CeIrAs (P63/mmc) by PET-OMat-S (machine-learned potential) => cell volume 123.3 Å³, number of atoms in the cell 6, volume per atom 20.56 Å³
Sc2TaCo (Imm2) by OFR2 => cell volume (8 atoms) 143.0 Å³
Li3Al2Nb3O12 (R-3) by r2SCAN => cell volume (hexagonal axes, Z = 6) 1248 Å³, volume per atom 10.40 Å³
MgCd4O5 (I4/m) by r2SCAN => cell volume (20 atoms) 247.2 Å³